According to WC, zinc-blende GeSi has a conventional cell volume of 171.5 Å³ and a number of atoms in the cell of 8. According to r2SCAN+rVV10, AuK2NbSe4 (#70) has a conventional cell volume (64 atoms) of 1874 Å³. According to DFT (r2SCAN), IrLaO4 (#14) has a conventional cell volume of 346.6 Å³ and a number of formula units Z of 4. At the SCAN level, PdCuNiSn (F-43m) shows a conventional cell volume of 227.1 Å³ and a number of atoms in the cell of 16. At the DFT (r2SCAN) level, scheelite-type CaCrO4 shows a conventional cell volume (Z = 4) of 295.4 Å³. According to PET-OMAD-S (machine-learned potential), Al8PAs6Sb (Pmm2) has a conventional cell volume of 372.3 Å³ and a number of formula units Z of 1. According to SevenNet-0 (machine-learned potential), HgSc2Se2Te2 (#5) has a conventional cell volume (Z = 2) of 477.8 Å³. At the rigid-ion Morse (force field) level, GeO4Sn (#11) (remark: doubtful) shows a conventional cell volume of 140.9 Å³, a number of formula units Z of 2 and a volume per atom of 11.74 Å³. At the DFT (PBE) level, Ge2P4Si (#11) shows a conventional cell volume of 328.3 Å³ and a number of formula units Z of 2. According to DFT (r2SCAN), PdSn3 (#64) has a conventional cell volume (32 atoms) of 734.7 Å³. At the DFT (r2SCAN) level, Al4N2PSb (Amm2) shows a conventional cell volume of 258.0 Å³, a number of atoms in the cell of 16 and a volume per atom of 16.13 Å³. At the DFT (r2SCAN) level, CuLiPt2 (#65) shows a conventional cell volume of 106.8 Å³ and a number of atoms in the cell of 8. At the PET-MAD-S 1.6 (machine-learned potential) level, In3KSb2Te2 (#115) shows a conventional cell volume of 316.0 Å³ and a number of formula units Z of 1. According to DFT-LDA, CuRh2W (#139) has a conventional cell volume (Z = 2) of 105.8 Å³ and a volume per atom of 13.23 Å³. At the r2SCAN+rVV10 level, Rb2PdBrCl3 (Amm2) shows a conventional cell volume of 452.6 Å³, a number of atoms in the cell of 14 and a volume per atom of 32.33 Å³. According to DFT (r2SCAN), BaMo2O7 (#14) has a conventional cell volume of 608.0 Å³ and a number of atoms in the cell of 40.